First-principles data

## Y$_{3}$Au$_{2}$ intermetallic (No. 127)
DFT-PBE results
density: 8.60 g/cc
energy relative to the most stable decomposition products: 32 meV atom⁻¹
E$_{coh}$: 4.46 eV per atom
N(E$_{F}$): 1.36 per eV per atom

## RhAl3 (Pm-3m)
DFT-PBEsol results
bulk modulus B$_{0}$: 147 GPa

## potassium bismuth sulfide (KBiS$_{2}$) (No. 166)
DFT (LDA) results
electron band mass: 0.23 m_0

## strontium zinc nitride (Sr$_{2}$ZnN$_{2}$) (No. 139)
r2SCAN+rVV10 results
net spin moment: 0.00 μB/atom

## La$_{2}$NH$_{3}$ (No. 132)
HSEsol results
calculated band-gap energy: 1.46 eV

## InB2N2P (P3m1)
DFT-r2SCAN results
electron band mass: 0.23 m_0

## barium lanthanum selenide (BaLa$_{2}$Se$_{4}$) (No. 122)
r2SCAN+rVV10 results
formation enthalpy: -2.38 eV per atom

## beta-titanium trichloride
r2SCAN+U+rVV10 results
highest magnetic moment on any atom: 0.73 μB
magnetization: 0.00 T
energetic preference for ferromagnetism over the lowest-lying alternative ordering: -233.4 meV per magnetic atom

## AlCu intermetallic (No. 166)
DFT-PBEsol results
density: 5.642 g/cc
mean nearest-neighbor separation: 2.582 Å
cell parameter a: 2.748 Å
cell parameter along the c axis: 12.22 Å
average Al-site bond length (12 nearest neighbors): 2.665 Å
experiment: AlCu (body-centered orthorhombic): density = 5.13 g/cm³

## tetragonal CsPb$_{2}$Cl$_{5}$
a fit to the RPA's screening (on r2SCAN's bands) results
inverse range of the dielectric screening: 1.22 Å⁻¹

## tin carbide (SnC) (No. 216), on the lattice of TiC
DFT-r2SCAN results
electron band mass: 0.32 m_0

## ruthenium diselenide (RuSe$_{2}$) (No. 58)
DFT-PBE results
remark: doubtful: it includes the strain energy of another functional's geometry
formation enthalpy: -0.40 eV per atom
experiment: RuSe2 (Pa-3): formation enthalpy = -170.55 kJ/mol

## Li3OsO4 (P2/c)
DFT-r2SCAN results
density: 6.33 g/cc
energy relative to the most stable decomposition products: -37 meV atom⁻¹
E$_{coh}$: 4.82 eV per atom

## magnesium germanium nitride (MgGeN$_{2}$) (No. 156)
PET-MAD-S 1.6 (machine-learned potential) results
remark: without LO-TO splitting
highest Γ-point phonon frequency: 851 1/cm

## cesium cadmium chromium chloride (Cs$_{2}$CdCrCl$_{6}$) (No. 139)
r2SCAN+U+rVV10 results
mean atomic volume: 27.3 Å^3/atom

## BaCuB$_{2}$O$_{5}$ (No. 5)
DFT-PBE results
formation enthalpy: -2.20 eV per atom